DFT (r2SCAN) gives tetragonal ZrPd4In3 in P4/mmm, no. 123 a unscreened plasma energy of free electrons of 4.81 eV, a least unscreened plasma energy over polarisations of 4.48 eV, a lowest plasmon of 12.18 eV, a sunlight absorbed by an opaque piece of 44 %, a daylight through a 10 nm film of 27 % and a width of hyperbolic range of 0.00 eV.

RPA@r2SCAN gives L12 ZrPt3 in Pm-3m an energy of formation of -1.09 eV/atom. As measured, ZrPt3 (P63/mmc) has a formation enthalpy of -552 kJ/mol (298 K).

r2SCAN+rVV10 predicts that MoReTe4 in P-6m2 has a lattice constant a of 3.619 Å, a lattice constant c of 13.82 Å, a density of 8.399 g/cm³ and a mean distance to the nearest neighbour of 2.708 Å.

DFT (r2SCAN) predicts that InRu2O6 in P-3m1 has an electrons per atom (filled shells, In 5s) of 0.5, a band centre from the Fermi level (filled shells, In 5s) of -6.47 eV, an electrons per atom (filled shells, In 5p) of 0.6, a band centre from the Fermi level (filled shells, In 5p) of -5.46 eV, an electrons per atom (filled shells, Ru 4d) of 5.8 and a band centre from the Fermi level (filled shells, Ru 4d) of -4.48 eV.

hybrid DFT (HSE06) predicts that Na2NiSi4O10 in P-1 has a calculated least direct gap of 5.05 eV.

DFT (r2SCAN) gives a (100) slab of cubic CaPd4Ag in F-43m, no. 216 (terminated by Ag over 2 Pd) a work function of 4.51 eV.

DFT (r2SCAN) predicts that SrLa2F8 in Cm (remark: signs depend on the cell's orientation) has an ions' part of the Pockels coefficient (r13) of 0.79 pm/V, an ions' part of the Pockels coefficient (r11) of -0.69 pm/V, an ions' part of the Pockels coefficient (r33) of 0.37 pm/V, an ions' part of the Pockels coefficient (r21) of -0.22 pm/V, an ions' part of the Pockels coefficient (r53) of 0.14 pm/V and an ions' part of the Pockels coefficient (r42) of -0.11 pm/V.

r2SCAN+rVV10 predicts that rhombohedral RbBS2 in R-3c, no. 167 has a bulk over shear modulus of 3.70, a longitudinal sound speed of 3.22 km/s, a transverse sound speed of 1.43 km/s, a mean sound speed of 1.62 km/s, a Debye temperature of 161 K and a minimum lattice thermal conductivity of 0.38 W/(m K).

vdW-DF3-opt1 gives Ti2MoPd in P4/mmm a calculated band gap of 0.00 eV.

r2SCAN+rVV10 gives Pbca ZnAs (010)/R-3m SrCN2 (01-12) a work of separation of 0.68 J/m², a shortest distance across of 2.02 Å and an interface dipole of 1.13 eV.

derived from AMSET without the carriers' screening of phonons (r2SCAN's bands fitted to HSE06's, with spin-orbit coupling), and from the phonons' Boltzmann equation (r2SCAN) predicts that diamond cubic silicon in Fd-3m, no. 227 (temperature: 300) has a peak figure of merit with holes at 600 K for the lattice scaled from 300 K of 0.089.

DFT (r2SCAN) gives RuZnP in Pnma a mean Bader basin volume (Ru) of 15.6 Å³, a mean Bader basin volume (Zn) of 11.7 Å³ and a mean Bader basin volume (P) of 14.8 Å³.

DFT (r2SCAN) gives tetragonal Ca2V2Ni11Pd in I4/mmm, no. 139 (at 4 gigapascals) a density of states within about 0.4 eV of the Fermi level of 0.809 states/eV per atom.

hybrid DFT (HSE06) gives monoclinic RbCoNpS3 in P21/m, no. 11 a calculated least direct gap of 0.89 eV.

r2SCAN+rVV10 with HSE06 band edges gives 1L-MgI2/1L-phosphorene an electron barrier from the lower sheet into the upper of 1.31 eV.

DFT (PBEsol) gives monoclinic Cd7S2Se2Te3 in C2/m, no. 12 a density of states within about 0.4 eV of the Fermi level of 0.246 states/eV per atom.

WC predicts that CaLaPt4 in F-43m (remark: doubtful: it includes the strain energy of another functional's geometry) has an energy of formation of -1.02 eV/atom.

DFT (r2SCAN) predicts that Na4CdPt3O8 in C2/m has a mean Bader charge (Na) of 0.87 e, a mean Bader charge (Cd) of 1.20 e, a mean Bader charge (Pt) of 1.28 e and a mean Bader charge (O) of -1.07 e.

DFT (r2SCAN) gives AgIrS2 in R-3m an electron density of states mass of 1.2 m_e, an effective density of conduction states at 300 K of 3.2e+19 per cm³, a distance to the next conduction band of 2.04 eV, a hole mass of 0.78 m_e, a hole density of states mass of 3.2 m_e and an effective density of valence states at 300 K of 1.5e+20 per cm³.

DFT (r2SCAN) gives monoclinic ZrNbO4 in C2/c, no. 15 a bulk modulus of 208 GPa.

r2SCAN+rVV10 predicts that rhombohedral Sb3Te in R-3m, no. 166 has a width of hyperbolic range of 0.00 eV and a mean interband ε2 from 800 to 2500 nm of 60.

r2SCAN+rVV10 predicts that triclinic C14H13N3O8 in P-1, no. 2 has a mean Bader basin volume (C) of 8.9 Å³, a mean Bader basin volume (H) of 3.7 Å³, a mean Bader basin volume (O) of 15.9 Å³ and a mean Bader basin volume (N) of 10.5 Å³.

r2SCAN+rVV10 predicts that a (001) slab of monoclinic C5H10ErNO8 in P21, no. 4 (terminated by HO (out of CHO) over H, C (out of CHO) and H) has a surface energy of 0.27 J/m2.

r2SCAN+rVV10 shifted to the HSE06 gap gives C8H15AlN4O8P2 in P-1 a refractive index at 589 nm (at 39° from a) of 1.51, a refractive index at 589 nm (at 30° from b) of 1.68 and a refractive index at 589 nm (at 60° from b) of 1.69.